SnHfSe₂Te₂ in No. 156 / vdW-DF3-opt2 / cell volume (Z = 1) 171.7 Å³
ZnCoPtZr in No. 119 / r²SCAN / cell volume (Z = 2) 123.3 Å³